First-principles data

Formula, Symmetry, Case, Method, Result
BaCaO2, P6_3/mmc, -, PBEsol, lowest optical-branch frequency at the BZ center (negative for an imaginary mode) 68.78 cm⁻¹; mean electronic dielectric constant ε_∞ 4.397; orientationally averaged refractive index in the long-wavelength limit 2.097; signed birefringence (n_ε − n_ω) 0.008
chalcopyrite CuBSe2, I-42d, "temperature: 900, bands: hse06, carriers: electrons, doping: 19", strained cells' stresses (r2SCAN), P-wave modulus M as provided to AMSET 170 GPa
AlAg3, Pm-3m, -, HSE06, electronic DOS in a window of about ±0.2 eV centered on the Fermi energy 0.247 states/eV per atom; ⟨v_F⟩ 13.97 10⁵ m/s
RbMnPuBr6, P-31c, -, r2SCAN+U, max. atomic-sphere spin moment m_s 4.81 μ_B